Simulation summary

| Crystal | Space group | Method | Remark | Result |
|---|---|---|---|---|
| TlRuO4 | P2/c | r²SCAN | - | magnetic moment per formula unit 0.00 μB |
| Ti₃Lu₂Rb₂O₁₀ | Pbca, orthorhombic | r²SCAN | - | magnetic moment 0.00 μB per formula unit |
| WC-type ruthenium monoboride | - | r²SCAN | - | total spin moment 0.00 μB per formula unit |
| Ni₂Co₃Gd | Cmmm, orthorhombic | rSCAN | not the ground state | magnetic moment 12.43 μB/formula unit |
| CuAlF4 | P21/c | r²SCAN | - | magnetic moment per formula unit 0.00 μB |
| NbGdSiN₄ | Cc, monoclinic | r²SCAN+rVV10 | - | magnetic moment 0.00 μB per formula unit |
| Pt₃Ge₄IrSe₄ | P1, triclinic | r²SCAN+rVV10 | - | magnetic moment 0.00 μB per formula unit |
| Ba2FeMoSe6 | I4/m | r²SCAN+rVV10 | another spin order may be lower | net moment 5.52 μB/formula unit |
| ThAl₂CaO₆ | R32, rhombohedral | HSE | - | total magnetic moment per formula unit 0.00 μB |
| InPt₈Fe₂ | C2/m, monoclinic | r²SCAN | - | total magnetic moment 8.69 μB/formula unit |
| Ta2CrFe | Pm-3m | r²SCAN | doubtful: the run may have ended in a false, metastable or unconverged electronic or spin state; another spin order may be lower | magnetic moment 0.83 μB/formula unit |
| Co₄Fe | I4/m, tetragonal | r²SCAN | - | net moment 10.52 μB/formula unit |
| MnLiNaBr₄ | I4̄, tetragonal | HSE | another spin order may be lower | net magnetic moment per formula unit 5.00 μB |
| CoPd₇ | Fm3̄m, cubic | HSE | - | net moment 4.88 μB per formula unit |
| double perovskite InBa₂SbO₆ | - | r²SCAN | - | net moment 0.00 μB/formula unit |
| thallium molybdate | Fd3̄m, cubic | r²SCAN | - | total spin moment 0.00 μB per formula unit |